Computed values

## Tm3Fe2Ge3 (space group Cmcm)
r2SCAN meta-GGA results
net moment of the non-4f electrons: 0.37 μB per formula unit
magnetisation excluding the 4f contribution: 0.028 T
percentage spin polarisation at E_F without 4f moments: 10

## FeSm2LiO6 (space group No. 148)
r²SCAN+U results
net moment of the non-4f electrons: 0.00 μB per formula unit

## Cu9Mn3Tb2P7 (space group No. 174)
r2SCAN meta-GGA results
net moment of the non-4f electrons: 4.83 μB per formula unit
magnetisation excluding the 4f contribution: 0.19 T
percentage spin polarisation at E_F without 4f moments: -1

## CoDyGe (space group No. 62)
r2SCAN meta-GGA results
net moment of the non-4f electrons: 0.00 μB per formula unit

## CuHo2SrO5 (space group No. 62)
r²SCAN+U results
net moment of the non-4f electrons: 0.00 μB per formula unit